Computed values

1. cubic Co4IrTa (#216): mBEEF (remark: doubtful) unit-cell volume (24 atoms) 287.9 Å³, volume per atom 12.00 Å³
2. tetragonal Al3Ga2Sb5 (#119): PBEsol unit cell volume (20 atoms) 578.7 Å³